First-principles data

Task: estimate the strained cells' levels (r²SCAN, without spin-orbit coupling) result for MgCu<sub>2</sub>SiS<sub>4</sub> (#31).
Answer: hole deformation potential Ξ<sub>h</sub> 0.7 eV

Q: What does strained cells' levels (r²SCAN, without spin-orbit coupling) give for NbHg<sub>2</sub>Cl<sub>7</sub> (#9) (temperature: 300, bands: hse06, carriers: holes, doping: 19)?
A: The hole deformation potential Ξ<sub>h</sub> is 2.4 eV.